First-principles data

Within r2SCAN meta-GGA, antimony(V) oxide (Sb₂O₅) [Fdd2] (-1% biaxial strain in the (001) plane) is found to have a d_max from Sb to its first coordination shell of 1.978 Å.